[r2SCAN+rVV10] (001)-oriented iodyl fluoride surface (P2_12_12_1), terminated by O over F: outward relaxation of surface O atoms relative to the slab center = 0.09 angstrom
[r2SCAN meta-GGA] (0001)-oriented PrCuPb surface (P6_3/mmc), terminated by a half-occupied layer of Pr over CuPb: outward relaxation of surface Pr atoms relative to the slab center = -0.42 angstrom
[r2SCAN meta-GGA] Cu4Mo5O17 (P-1), (100) surface, ending in half a plane of O over O, half a plane of O and O: outward relaxation of surface O atoms relative to the slab center = 0.09 angstrom
[r2SCAN meta-GGA] (001)-oriented La3Ni4P4O2 surface (I4/mmm), terminated by a half-occupied layer of O over La: outward relaxation of surface O atoms relative to the slab center = -0.40 angstrom
[r2SCAN+rVV10] (010)-oriented K2GeAs2 surface (Ibam), terminated by K over As: outward relaxation of surface K atoms relative to the slab center = -0.01 angstrom
[r2SCAN meta-GGA] (11-20)-oriented Ba6SrZr(BO3)6 surface (R-3), terminated by a half-occupied layer of Ba2O2 over Ba: outward relaxation of surface Ba atoms relative to the slab center = -0.20 angstrom, outward relaxation of surface O atoms relative to the slab center = -0.09 angstrom
[r2SCAN+rVV10] (10-10)-oriented Rb2Se2 surface (P-62m), terminated by Rb over 2 Se, Rb and Rb2Se2: outward relaxation of surface Rb atoms relative to the slab center = -0.08 angstrom
[r2SCAN+rVV10] K2AgBi (Cmcm), (110) surface, ending in K over Bi: outward relaxation of surface K atoms relative to the slab center = -0.38 angstrom